Computed values

crystal	space group	theory	result
NdPd2Si	Pnma, orthorhombic	r²SCAN	resistivity at 300 K (a) 82 μΩ cm; resistivity at 300 K (b) 75 μΩ cm; resistivity at 300 K (c) 180 μΩ cm
CuScSi	Pnma, orthorhombic	r²SCAN	resistivity at 300 K (a) 87 μΩ cm; resistivity at 300 K (b) 41 μΩ cm; resistivity at 300 K (c) 40 μΩ cm
CaSnZn	P6_3mc, hexagonal	r²SCAN	resistivity at 300 K (a) 32 μΩ cm; resistivity at 300 K (c) 62 μΩ cm
Co3Fe5	P4/mmm, tetragonal	GGA-PBEsol	resistivity at 300 K (a) 2.6 μΩ cm; resistivity at 300 K (c) 2.5 μΩ cm
HoCd3	Cmcm	r²SCAN	resistivity at 300 K (a) 26 μΩ cm; resistivity at 300 K (b) 18 μΩ cm; resistivity at 300 K (c) 15 μΩ cm
N2OTi6	P-31m, trigonal	r²SCAN	resistivity at 300 K (a) 62 μΩ cm; resistivity at 300 K (c) 35 μΩ cm
Ge4Y5	Cmce, orthorhombic	r²SCAN	resistivity at 300 K (a) 1100 μΩ cm; resistivity at 300 K (b) 76 μΩ cm; resistivity at 300 K (c) 74 μΩ cm
PdSb2Sm	P4/nmm, tetragonal	r²SCAN	resistivity at 300 K (a) 40 μΩ cm; resistivity at 300 K (c) 140 μΩ cm